First-principles data

We ran PBEsol+DMFT on a (001) thin film of Cr2ZrS4 (~11 Å thick, indexed on the ordered crystal's axes) and found that its largest lasting moment of a d shell in the paramagnet is 3.542 μB and its largest instantaneous moment of a d shell is 3.727 μB.
We ran PBEsol+DMFT on VZrPt2S8 (space group P3m1) (at 1.5 GPa) and found that its largest lasting moment of a d shell in the paramagnet is 1.148 μB, its largest instantaneous moment of a d shell is 2.007 μB and its mass enhancement of the quasiparticles is 1.988.
When Pb2TiTaO6 (space group P4/mmm) is calculated with PBEsol+DMFT, the largest lasting moment of a d shell in the paramagnet is 0.269 μB, the largest instantaneous moment of a d shell is 1.268 μB and the mass enhancement of the quasiparticles is 1.355.
We ran PBEsol+DMFT on CrCu5 (space group C2/m) and found that its largest lasting moment of a d shell in the paramagnet is 3.998 μB and its largest instantaneous moment of a d shell is 4.129 μB.
We ran PBEsol+DMFT on Ti4Cr3C2N5 (space group R3m) and found that its largest lasting moment of a d shell in the paramagnet is 2.531 μB and its largest instantaneous moment of a d shell is 2.835 μB.
When WMo2S2Se4 (space group Cm) is calculated with PBEsol+DMFT, the largest lasting moment of a d shell in the paramagnet is 0.000 μB and the largest instantaneous moment of a d shell is 1.750 μB.
We ran PBEsol+DMFT on 1T-VTe2 (space group P-3m1) and found that its largest lasting moment of a d shell in the paramagnet is 0.932 μB, its largest instantaneous moment of a d shell is 2.118 μB and its mass enhancement of the quasiparticles is 1.893.
We ran PBEsol+DMFT on D019 WCo3 and found that its largest lasting moment of a d shell in the paramagnet is 0.215 μB and its largest instantaneous moment of a d shell is 1.462 μB.
We ran PBEsol+DMFT on Ba3NbO5 (space group Immm) and found that its largest lasting moment of a d shell in the paramagnet is 0.410 μB, its largest instantaneous moment of a d shell is 1.440 μB and its mass enhancement of the quasiparticles is 1.396.
When RuCo2Ni3Al6 (space group P2/m) is calculated with PBEsol+DMFT, the largest lasting moment of a d shell in the paramagnet is 0.245 μB and the largest instantaneous moment of a d shell is 1.336 μB.
When La2GaFeO6 (space group R-3) is calculated with PBEsol+DMFT (remark: not the ground state), the largest lasting moment of a d shell in the paramagnet is 4.676 μB and the largest instantaneous moment of a d shell is 4.706 μB.
When CaCu6O8 (space group Fm-3m) is calculated with PBEsol+DMFT, the largest lasting moment of a d shell in the paramagnet is 0.379 μB and the largest instantaneous moment of a d shell is 0.881 μB.